Simulation summary

1. Au4PCl (space group Cmcm, No. 63): r2SCAN+rVV10 unit cell volume 519.4 Å³, number of atoms in the cell 24, volume per atom 21.64 Å³
2. ZrWN2 (space group P-6, No. 174): TPSS unit cell volume 142.2 Å³, number of formula units Z 3
3. Na2Sn2Se3 (space group P21/c, No. 14): r2SCAN+rVV10 unit cell volume 758.8 Å³, number of formula units Z 4
4. PdCu4Sn (space group F-43m, No. 216): PET-OMat-S (machine-learned potential) volume of the conventional unit cell 338.1 Å³, number of atoms in the cell 24, volume per atom 14.09 Å³
5. Y2SnSb (space group Cmcm): r2SCAN+rVV10 unit cell volume (Z = 4) 455.7 Å³
6. Ga3PAs2 (space group I-4m2, No. 119): MACE-MPA-0 (machine-learned potential) volume of the unit cell 272.2 Å³, number of atoms in the cell 12
7. WReCo2P2 (space group Pmn21, No. 31): PET-OMat-S (machine-learned potential) unit cell volume (Z = 2) 145.0 Å³, volume per atom 12.08 Å³
8. Sr2SnSb2 (space group Cmc21, No. 36): PBEsol cell volume V (Z = 4) 668.5 Å³
9. Na3Ni5O10Br2 (space group P1, No. 1): r2SCAN+rVV10 cell volume 288.4 Å³, number of formula units Z 1
10. Sc2Co9Ga (space group P4/mmm, No. 123): r²SCAN unit cell volume (Z = 1) 148.7 Å³, volume per atom 12.39 Å³
11. WMoN2 (space group P3m1, No. 156): SevenNet-0 (machine-learned potential) unit cell volume 165.3 Å³, number of formula units Z 4, volume per atom 10.33 Å³
12. CaMgAu (space group Pnma, No. 62): r²SCAN volume of the unit cell (Z = 4) 282.1 Å³
13. Sc3In2N5 (space group C2/m, No. 12): PBE unit cell volume 242.4 Å³, number of atoms in the cell 20
14. BaSiH2 (space group Pnma, No. 62): r2SCAN+rVV10 volume of the conventional unit cell (16 atoms) 287.0 Å³
15. Ti6InGa (space group P-6m2): MACE-MPA-0 (machine-learned potential) unit cell volume 138.2 Å³, number of formula units Z 1
16. NiPt2In4 (space group R-3m, No. 166): r²SCAN unit cell volume (hexagonal axes, 21 atoms) 426.5 Å³